Calculated properties

Crystal, Symmetry, System, Functional, Result, measured
SbAs, R-3m, -, r2SCAN+rVV10, E_f 0.00 eV/atom, -
C₆H₈Cl₂CuN₂, C2/m, -, r2SCAN+rVV10, mass density 2.07 g/cm3, -
Mn1 Rh2 Zn1, P4/mmm, -, r2SCAN meta-GGA, largest spin magnetic moment in an atom-centered sphere 3.78 μB, -
zincblende BeS, F-43m, -, diffusion Monte Carlo on cohesion (with LDA's fixed nodes), cohesive energy E_coh from diffusion quantum Monte Carlo 4.41 eV/atom, cohesive energy = 200.8 kcal/mol (zincblende)
W2Ti2Te5Se3, Pm, -, r2SCAN+rVV10, D(E) averaged from about 0.4 eV below to about 0.4 eV above EF 0.363 states/eV per atom, -
Be1 Te4 Zn3, I-42m, "antisite tellurium on the zinc sublattice (Te_Zn), site 2a at 0 0 0", r2SCAN+rVV10 with HSE06 band edges, transition level ε(+2/+1) measured from the VBM 0.07 eV; transition level ε(+2/+1) measured down from the CBM 2.71 eV; transition level ε(+1/0) measured from the VBM 0.55 eV; transition level ε(+1/0) measured down from the CBM 2.23 eV; transition level ε(0/-1) measured from the VBM 1.45 eV; transition level ε(0/-1) measured down from the CBM 1.33 eV, -
Cd1 Cu2 Se1 Sn1 Te3, Cm, -, Boltzmann equation in r2SCAN+rVV10, "fractional contribution of intermode tunnelling to κph at T = 300 K from the phonon Boltzmann equation in r2SCAN 2.12 %; lattice thermal conductivity anisotropy κ_max/κ_min at 300 K (dispersion-corrected r2SCAN) 1.22; κ_lat along the lowest-conductivity axis (T = 300 K, r2SCAN+rVV10) 3.71 W m-1 K-1; mean relative phonon linewidth at 300 K (dispersion-corrected r2SCAN) 2.3 %; r2SCAN BTE lattice thermal conductivity at 300 K, averaged over x, y and z 4.22 W m-1 K-1", -
langasite-type Ba₃Ga₃NbSi₂O₁₄, -, at 300 K, r2SCAN meta-GGA, 100 × F_cubic/F_harmonic at classical thermal displacements 16; percent 4-phonon contribution to τ⁻¹ of heat-carrying phonons 9; percent of lattice heat conduction due to interband phonon tunneling 14, -
(100) Ge2 N1 Ru2 Sr2 surface, C2/m, half a layer of N termination above Sr, r2SCAN meta-GGA, out-of-plane displacement of outer nitrogen atoms (positive away from the slab centre) -0.52 Å, -
beta-Ga₂O₃, C2/m, beryllium–carbon complex (Be_Ga–C_O), HSE06 hybrid DFT, transition level ε(+3/+1) measured from the VBM 2.94 eV; transition level ε(+3/+1) measured down from the CBM 1.24 eV; transition level ε(+1/-1) measured from the VBM 3.20 eV; transition level ε(+1/-1) measured down from the CBM 0.99 eV; transition level ε(-1/-2) measured from the VBM 4.14 eV; transition level ε(-1/-2) measured down from the CBM 0.04 eV, -
Ag1 Pt1 Rh1 Sn1, F-43m, -, r2SCAN meta-GGA, calculated Eg 0.00 eV, -
Ti2Au2InGa3, Fmmm, -, GGA-PBEsol, mean atomic volume 16.5 A^3/atom, -